We ran r2SCAN+rVV10 on TiGeSe4 in No. 36 and found that its electron mass within layers is 0.66 m_e, its electron density of states mass is 1.5 m_e, its effective density of conduction states at 300 K is 4.5e+19 per cm³, its distance to the next conduction band is 0.00 eV, its hole mass is 0.59 m_e and its hole mass within layers is 0.51 m_e.
When ordered Sr0.5Ca0.5I2 in No. 10 is calculated with r2SCAN+rVV10, the electron mass within layers is 0.59 m_e, the electron density of states mass is 0.83 m_e, the effective density of conduction states at 300 K is 1.9e+19 per cm³, the distance to the next conduction band is 0.10 eV, the hole mass is 0.96 m_e and the hole mass within layers is 1.9 m_e.
When CaTe2F10 in No. 15 is calculated with r2SCAN+rVV10, the electron mass within layers is 2.0 m_e, the electron density of states mass is 2.9 m_e, the effective density of conduction states at 300 K is 1.3e+20 per cm³, the distance to the next conduction band is 0.07 eV, the hole mass is 5.3 m_e and the hole mass within layers is 5.5 m_e.